Compound  Symmetry  Functional  Result
Ti6Rh2N  P21/c, No. 14  r2SCAN  interband ε2 (0.5 eV) 59; interband ε2 (0.75 eV) 49; interband ε2 (1 eV) 37; interband ε2 (1.25 eV) 31; interband ε2 (1.5 eV) 24; interband ε2 (2 eV) 18
CdMg2SeTe2  I-4m2, No. 119  r2SCAN  density 4.340 g/cm³; mean distance to the nearest neighbour 2.707 Å; lattice constant a 4.498 Å; lattice constant c 18.73 Å; mean distance from the Mg site to its 4 nearest neighbours 2.700 Å
cubic K2Se(111)/rhombohedral RhF3(01-12) junction  -  r²SCAN+rVV10 with HSE06 band edges  valence offset (film less substrate) 0.87 eV; conduction offset (film less substrate) 0.63 eV
CaRh2Ge2  I4/mmm, No. 139  r2SCAN  shear modulus 63.1 GPa; Young's modulus 160 GPa; Poisson ratio 0.26; density 7.27 g/cm³; hydrostatic bulk modulus 111 GPa; universal anisotropy index 0.23